NiPtAu2 (#160) | r2SCAN meta-GGA | V_zz(Ni) -2.30 ×10²¹ V/m² | asymmetry parameter of the electric field gradient at Ni 0.00 | magnitude of the Ni quadrupole coupling constant 9.02 MHz | maximum nickel nuclear quadrupole resonance (NQR) frequency 4.51 MHz